Simulation summary

Sc5Bi2As2 [Cmce]; DFT (r2SCAN); bismuth site moment: -0.04 μ_B; arsenic site moment: -0.04 μ_B
Tl$_{2}$NiVF$_{6}$ [Fm$\bar{3}$m, no. 225]; r2SCAN+U; energy separation between the spin-up and spin-down valence band maxima: 2.59 eV; fully spin-polarised energy range at the bottom of the conduction band: 0.23 eV
Ca$_{4}$Al$_{2}$Si$_{2}$O$_{11}$ [C2, no. 5]; DFT (r2SCAN) (remark: signs depend on the cell's orientation); electronic part of the linear electro-optic coefficient r$_{32}$: 0.23 pm/V; electronic part of the linear electro-optic coefficient r$_{43}$: 0.23 pm/V; electronic part of the linear electro-optic coefficient r$_{12}$: -0.10 pm/V; electronic part of the linear electro-optic coefficient r$_{61}$: -0.10 pm/V; electronic part of the linear electro-optic coefficient r$_{52}$: -0.03 pm/V; electronic part of the linear electro-optic coefficient r$_{22}$: -0.08 pm/V
Cu$_{3}$GaF$_{8}$ [P2$_{1}$, no. 4]; r2SCAN+U; Ga–F nearest-neighbor distance: 1.86 Å; Cu–F nearest-neighbor distance: 1.91 Å